Computed values

Within MS0, C3PZr4 in Pm-3m, #221 is found to have an average volume per atom of 14 Å³ per atom.
CuMnSc2Si4 in Amm2, #38 (+1.2% biaxial strain in the (001) plane) was studied in r2SCAN, where its average volume per atom equals 15 Å³ per atom.